Q: What does DFT (r2SCAN) give for HfZrC (C2/m, #12)?
A: The stiffness coefficient c46 is -25.2 GPa.

Task: estimate the DFT (r2SCAN) result for SrIn(BO3)2 (R-3, #148).
Answer: stiffness coefficient c11 191 GPa, stiffness coefficient c12 81.8 GPa, stiffness coefficient c13 74.8 GPa, stiffness coefficient c33 106 GPa, stiffness coefficient c44 37.9 GPa and stiffness coefficient c14 17.6 GPa

Task: estimate the DFT (r2SCAN) result for Zr6P2S (C2/m, #12).
Answer: stiffness coefficient c11 156 GPa, stiffness coefficient c12 117 GPa, stiffness coefficient c13 88.6 GPa, stiffness coefficient c22 218 GPa, stiffness coefficient c23 89.1 GPa and stiffness coefficient c33 236 GPa

Task: estimate the DFT (r2SCAN) result for Y3MoB7 (Cmcm, #63).
Answer: stiffness coefficient c44 165 GPa, stiffness coefficient c55 184 GPa and stiffness coefficient c66 157 GPa

Task: estimate the r2SCAN+rVV10 result for BaYAgS3 (C2/m).
Answer: stiffness coefficient c44 41.1 GPa, stiffness coefficient c55 24.0 GPa, stiffness coefficient c66 28.7 GPa, stiffness coefficient c15 3.1 GPa, stiffness coefficient c25 -1.9 GPa and stiffness coefficient c35 -3.0 GPa

Q: What does DFT (r2SCAN) give for Ca2Ir2GaGe3 (Cm, #8)?
A: The stiffness coefficient c44 is 75.1 GPa, the stiffness coefficient c55 is 43.8 GPa, the stiffness coefficient c66 is 31.9 GPa, the stiffness coefficient c15 is -0.2 GPa, the stiffness coefficient c25 is 1.5 GPa and the stiffness coefficient c35 is 0.6 GPa.

Task: estimate the DFT (r2SCAN) result for Mg2AuBi (P4/mmm).
Answer: stiffness coefficient c11 94.8 GPa, stiffness coefficient c12 54.1 GPa, stiffness coefficient c13 47.7 GPa, stiffness coefficient c33 67.8 GPa, stiffness coefficient c44 5.7 GPa and stiffness coefficient c66 23.0 GPa

Task: estimate the DFT (r2SCAN) result for Pd4Si (Fdd2, #43).
Answer: stiffness coefficient c44 29.8 GPa, stiffness coefficient c55 27.1 GPa and stiffness coefficient c66 49.4 GPa

Q: What does r2SCAN+rVV10 give for Sc5Te4 (I4/m, #87) (remark: elastically unstable)?
A: The stiffness coefficient c11 is 51.3 GPa, the stiffness coefficient c12 is 55.5 GPa, the stiffness coefficient c13 is 28.7 GPa, the stiffness coefficient c33 is 90.4 GPa, the stiffness coefficient c44 is 22.5 GPa and the stiffness coefficient c66 is 16.7 GPa.

Q: What does DFT (r2SCAN) give for CsBeF3 (Pnma, #62)?
A: The stiffness coefficient c11 is 46.8 GPa, the stiffness coefficient c12 is 26.7 GPa, the stiffness coefficient c13 is 8.3 GPa, the stiffness coefficient c22 is 42.3 GPa, the stiffness coefficient c23 is 8.7 GPa and the stiffness coefficient c33 is 23.5 GPa.

Q: What does DFT (r2SCAN) give for AgAu6Bi (P4/mmm, #123)?
A: The stiffness coefficient c11 is 135 GPa, the stiffness coefficient c12 is 110 GPa, the stiffness coefficient c13 is 119 GPa, the stiffness coefficient c33 is 127 GPa, the stiffness coefficient c44 is 12.8 GPa and the stiffness coefficient c66 is 15.5 GPa.

Task: estimate the DFT (r2SCAN) result for Sc6P2O (P2_1/c, #14).
Answer: stiffness coefficient c44 90.5 GPa, stiffness coefficient c55 54.2 GPa, stiffness coefficient c66 72.7 GPa, stiffness coefficient c15 -6.4 GPa, stiffness coefficient c25 1.9 GPa and stiffness coefficient c35 -12.0 GPa

Task: estimate the r2SCAN+U result for Mn3Fe2V(PO4)6 (P1).
Answer: stiffness coefficient c24 0.1 GPa, stiffness coefficient c25 13.7 GPa, stiffness coefficient c26 0.3 GPa, stiffness coefficient c34 0.9 GPa, stiffness coefficient c35 16.3 GPa and stiffness coefficient c36 -0.7 GPa

Task: estimate the DFT (r2SCAN) result for Mn2Ni3IrGa2 (P-4m2, #115).
Answer: stiffness coefficient c11 307 GPa, stiffness coefficient c12 59.6 GPa, stiffness coefficient c13 166 GPa, stiffness coefficient c33 211 GPa, stiffness coefficient c44 122 GPa and stiffness coefficient c66 13.4 GPa

Task: estimate the DFT (r2SCAN) result for Co3Al4 (R-3m, #166).
Answer: stiffness coefficient c11 293 GPa, stiffness coefficient c12 84.0 GPa, stiffness coefficient c13 57.1 GPa, stiffness coefficient c33 245 GPa, stiffness coefficient c44 79.0 GPa and stiffness coefficient c14 -4.7 GPa

Task: estimate the DFT (r2SCAN) result for Pd2Pt3Al2 (C2/m).
Answer: stiffness coefficient c44 60.3 GPa, stiffness coefficient c55 14.7 GPa, stiffness coefficient c66 83.4 GPa, stiffness coefficient c15 6.2 GPa, stiffness coefficient c25 21.0 GPa and stiffness coefficient c35 45.1 GPa

Q: What does r2SCAN+rVV10 give for Tl3Ba2PaS6 (C2/m, #12)?
A: The stiffness coefficient c11 is 71.8 GPa, the stiffness coefficient c12 is 24.9 GPa, the stiffness coefficient c13 is 27.2 GPa, the stiffness coefficient c22 is 61.3 GPa, the stiffness coefficient c23 is 20.7 GPa and the stiffness coefficient c33 is 47.8 GPa.

Task: estimate the r2SCAN+U result for V7(PO4)6 (P-1, #2).
Answer: stiffness coefficient c44 68.7 GPa, stiffness coefficient c55 55.8 GPa, stiffness coefficient c66 58.2 GPa, stiffness coefficient c14 -12.0 GPa, stiffness coefficient c15 -19.7 GPa and stiffness coefficient c16 -1.3 GPa

Q: What does DFT (r2SCAN) give for Zn2TaN3 (Cmc21)?
A: The stiffness coefficient c44 is 58.3 GPa, the stiffness coefficient c55 is 55.9 GPa and the stiffness coefficient c66 is 58.8 GPa.

Q: What does DFT (r2SCAN) give for ordered Ta0.5Nb0.5Ga (Pmc2_1, #26)?
A: The stiffness coefficient c11 is 287 GPa, the stiffness coefficient c12 is 98.4 GPa, the stiffness coefficient c13 is 150 GPa, the stiffness coefficient c22 is 324 GPa, the stiffness coefficient c23 is 110 GPa and the stiffness coefficient c33 is 261 GPa.

Task: estimate the DFT (r2SCAN) result for Ni2AuSn4 (R-3m, #166).
Answer: stiffness coefficient c11 156 GPa, stiffness coefficient c12 76.7 GPa, stiffness coefficient c13 65.3 GPa, stiffness coefficient c33 179 GPa, stiffness coefficient c44 44.2 GPa and stiffness coefficient c14 -10.6 GPa

Q: What does DFT (r2SCAN) give for Y2Ru4Ge3P (P4mm, #99)?
A: The stiffness coefficient c11 is 256 GPa, the stiffness coefficient c12 is 109 GPa, the stiffness coefficient c13 is 102 GPa, the stiffness coefficient c33 is 231 GPa, the stiffness coefficient c44 is 70.4 GPa and the stiffness coefficient c66 is 111 GPa.

Task: estimate the DFT (r2SCAN) result for YFe5B2 (Immm, #71).
Answer: stiffness coefficient c11 228 GPa, stiffness coefficient c12 116 GPa, stiffness coefficient c13 145 GPa, stiffness coefficient c22 330 GPa, stiffness coefficient c23 80.0 GPa and stiffness coefficient c33 279 GPa

Q: What does DFT (r2SCAN) give for CoAlSi (P2_1/m, #11)?
A: The stiffness coefficient c11 is 354 GPa, the stiffness coefficient c12 is 107 GPa, the stiffness coefficient c13 is 76.5 GPa, the stiffness coefficient c22 is 233 GPa, the stiffness coefficient c23 is 80.7 GPa and the stiffness coefficient c33 is 284 GPa.

Task: estimate the DFT (r2SCAN) result for Sr2Ag3Ga (Pmm2, #25).
Answer: stiffness coefficient c44 14.0 GPa, stiffness coefficient c55 19.6 GPa and stiffness coefficient c66 15.9 GPa

Task: estimate the DFT (r2SCAN) result for Au7Sb (C2/m, #12).
Answer: stiffness coefficient c46 6.3 GPa

Task: estimate the DFT (r2SCAN) result for Ba2Cu3MgF14 (P-1, #2).
Answer: stiffness coefficient c24 -2.5 GPa, stiffness coefficient c25 -0.9 GPa, stiffness coefficient c26 -6.4 GPa, stiffness coefficient c34 4.3 GPa, stiffness coefficient c35 -4.8 GPa and stiffness coefficient c36 -6.3 GPa

Task: estimate the DFT (r2SCAN) result for CaMg2Zn9 (R-3m).
Answer: stiffness coefficient c11 134 GPa, stiffness coefficient c12 46.6 GPa, stiffness coefficient c13 37.0 GPa, stiffness coefficient c33 163 GPa, stiffness coefficient c44 41.3 GPa and stiffness coefficient c14 12.1 GPa

Task: estimate the r2SCAN+U result for SrMnIrO6 (P312, #149).
Answer: stiffness coefficient c11 223 GPa, stiffness coefficient c12 106 GPa, stiffness coefficient c13 66.6 GPa, stiffness coefficient c33 118 GPa, stiffness coefficient c44 43.3 GPa and stiffness coefficient c15 -16.5 GPa

Q: What does DFT (r2SCAN) give for ordered Cd0.5Zn0.5O (Cmc2_1, #36)?
A: The stiffness coefficient c44 is 50.9 GPa, the stiffness coefficient c55 is 38.3 GPa and the stiffness coefficient c66 is 12.3 GPa.

Q: What does r2SCAN+rVV10 give for C10H8O6Pb (C2/c)?
A: The stiffness coefficient c44 is 11.4 GPa, the stiffness coefficient c55 is 17.3 GPa, the stiffness coefficient c66 is 10.5 GPa, the stiffness coefficient c15 is 16.5 GPa, the stiffness coefficient c25 is 1.5 GPa and the stiffness coefficient c35 is 2.3 GPa.

Task: estimate the r2SCAN+rVV10 result for C5H5CoN5O3 (P-1, #2).
Answer: stiffness coefficient c24 -16.2 GPa, stiffness coefficient c25 -3.6 GPa, stiffness coefficient c26 14.2 GPa, stiffness coefficient c34 -6.1 GPa, stiffness coefficient c35 -2.1 GPa and stiffness coefficient c36 2.9 GPa